Compound, Space group, Theory, Result
hexagonal Be(10-10) on monoclinic Ta2O5(110), -, r²SCAN+rVV10, shortest distance across 1.60 Å; interface dipole 0.861 eV
strontium lanthanum bismuth oxide Sr2La4Bi3O2, I4/mmm, r²SCAN+rVV10, mean Bader charge (Sr) 1.43 e; mean Bader charge (La) 1.39 e; mean Bader charge (Bi) -1.83 e; mean Bader charge (O) -1.45 e
terbium rhodium silicide Tb2RhSi3, P63/mmc, r²SCAN, absorption of a small sphere in water (400 to 700 nm) 15 μm²/μm³; absorption of a small sphere in water (700 to 1350 nm) 5.6 μm²/μm³
strontium magnesium germanide SrMg2Ge, Cmcm, r²SCAN, volume 25.4 Å³/atom
C10H9ClO2, P-1, r²SCAN+rVV10, calculated least direct gap 2.84 eV
AgMn(PO4)2, P21/c, r²SCAN+U, net moment 0.00 μB/atom
ruthenium boride Ru7B3, P63mc, r²SCAN, rms displacement along one axis at 0 K (Ru) 0.033 Å; rms displacement along one axis at 0 K (B) 0.059 Å
Pt6Ba2SiP, R-3m, r²SCAN, resistivity times mean free path along worst axis 50.0 ×10⁻¹⁶ Ω m²